Computed values

Q: What does PET-OMAD-S (machine-learned potential) give for NaTlSe2S (space group Cm) (remark: doubtful: it relaxed to a cell whose proportions differ from the given one's by over 8%; without LO-TO splitting)?
A: The highest-frequency Γ mode without LO–TO splitting is 312 1/cm.